Computed values

At the PBEsol+DMFT at 600 K level, Zn2VO4 (P4122) (double counting: following, bands: pbesol, kelvin: 600) shows a share of a single magnetic ion species in the poorer gap edge's states by dynamical mean field theory (DMFT) of 79 %.